DFT results

* I4/mmm NbPd3(001) on Pnma Na2S5(011): r2SCAN+rVV10 with HSE06 band edges (remark: this method failed a lab check: a barrier's change between two metals on one substrate) electron barrier 1.83 eV, hole barrier 0.95 eV
* BaSn2S5 (space group #56): r2SCAN+rVV10 bulk over shear modulus 1.89, longitudinal sound speed 3.92 km/s, transverse sound speed 2.18 km/s, mean sound speed 2.43 km/s, Debye temperature 247 K, minimum lattice thermal conductivity 0.54 W/(m K)
* IrPtGe (space group F-43m), neutral Ge-on-Pt antisite, 24-atom cell, from the pure elements: r2SCAN (remark: doubtful) defect formation energy 1.93 eV
* Tb2S2IBr (space group #25): r2SCAN+rVV10 (remark: 4f levels left out) energy above hull 12 meV/atom, density 5.14 g/cm³, formation energy with spin-orbit coupling -2.175 eV/atom